First-principles data

HfGeS3 (space group Pnma)
functional: r²SCAN+rVV10
K/μ: 1.55
longitudinal wave speed c$_{L}$: 3.23 km/s
transverse acoustic velocity: 1.90 km/s
average sound velocity: 2.11 km/s
T$_{D}$: 221 K
κ$_{ph}$,min: 0.48 W/(m·K)

amorphous (CaO)$_{0.479}$(Al$_{2}$O$_{3}$)$_{0.198}$(SiO$_{2}$)$_{0.323}$
functional: r²SCAN+rVV10
remark: a learned potential made the glass
harmonic vibrational heat capacity per unit mass at 500 K: 0.924 J/g·K
harmonic vibrational heat capacity per unit mass at 600 K: 0.968 J/g·K